{"compound": "Ru2Co2PdNi3", "space_group": "Pmm2", "method": "WC", "remark": "another spin order may be lower", "net magnetic moment [μB per formula unit]": 5.91}
{"compound": "Y2NiF8", "space_group": "C2/m", "method": "r2SCAN+rVV10", "remark": "other calculations of this phase find no net moment", "net magnetic moment [μB per formula unit]": 2.00}
{"compound": "MoNiP", "space_group": "P-62m", "method": "DFT (r2SCAN)", "net magnetic moment [μB per formula unit]": 0.00}
{"compound": "Mg2MnBr6", "space_group": "P-31m", "method": "r2SCAN+U+rVV10", "net magnetic moment [μB per formula unit]": 0.00}
{"compound": "Lu3VO7", "space_group": "C2221", "method": "DFT (r2SCAN)", "net magnetic moment [μB per formula unit]": 0.00}
{"compound": "MgFeV2O7", "space_group": "Cc", "method": "r2SCAN+U", "net magnetic moment [μB per formula unit]": 0.00}
{"compound": "Sr2ScSn2", "space_group": "Cmcm", "method": "DFT (r2SCAN)", "remark": "the magnetic order is undecided", "net magnetic moment [μB per formula unit]": 1.06}
{"compound": "Na3LiMg4Al2(PO4)6", "space_group": "Cc", "method": "DFT (r2SCAN)", "net magnetic moment [μB per formula unit]": 0.00}
{"compound": "ThPtGe", "space_group": "F-43m", "method": "DFT (r2SCAN)", "net magnetic moment [μB per formula unit]": 0.00}
{"compound": "MgTi2N", "space_group": "P-3m1", "method": "DFT (r2SCAN)", "remark": "the magnetic order is undecided", "net magnetic moment [μB per formula unit]": 0.1}
{"compound": "Mg8Cd8O15Se", "space_group": "P1", "method": "r2SCANh", "net magnetic moment [μB per formula unit]": 0.00}
{"compound": "Ag3Au5S4", "space_group": "P1", "method": "r2SCAN+rVV10", "net magnetic moment [μB per formula unit]": 0.00}